Calculated properties

DFT (r2SCAN) gives EuY2TaO7 [Cmcm] an effective hole mass along the crystallographic c axis of 1.4 m_e, a hole effective mass along [010] of 5.1 m_e and an effective hole mass parallel to a of 6.0 m_e.
DFT (r2SCAN) predicts that Sc3Pt2Ga4 [C2/m] has an elastic modulus c11 of 215 GPa, an elastic modulus c12 of 73.0 GPa, an elastic modulus c13 of 72.1 GPa, an elastic modulus c22 of 225 GPa, an elastic modulus c23 of 104 GPa and an elastic modulus c33 of 182 GPa.
DFT (r2SCAN) predicts that AgZnMn4Se8 [F-43m] has an E_form of -0.68 eV/atom.
In the lab, Si0.5Ge0.5 (alloy, amorphous) shows an optical gap of 1.45 eV (film, hydrogenated a-Si,Ge:H, about 50 at.% Ge, glow discharge, Tauc plot). HSE06+D3 gives zinc-blende GeSi [F-43m] a theoretical smallest direct gap of 2.86 eV, a theoretical energy gap including spin-orbit interaction of 0.99 eV, a D_calc of 4.03 g/cm3 and an energy relative to the most stable decomposition products of 16 meV/atom.